Simulation summary

| Compound | Space group | System | Method | Force from third-order IFCs as % of that from second-order IFCs at classical thermal displacements | Percent of heat-carrying phonon scattering due to four-phonon processes | Percentage of κ_lat carried by phonon coherences |
|---|---|---|---|---|---|---|
| SrCo6O11 | P63/mmc | at 600 K | r2SCAN+U | 17 | 10 | 12 |